ZnCd₂HgTe₄ [P4̄2m]
functional: vdW-DF-C09
reciprocal of the direction-averaged inverse hole effective mass: 0.096 mₑ